Calculated properties

Formula  Symmetry  Method  Unit cell volume (Z = 4) [Å³]
BiRhRuO6  No. 11  r2SCAN+rVV10  421.2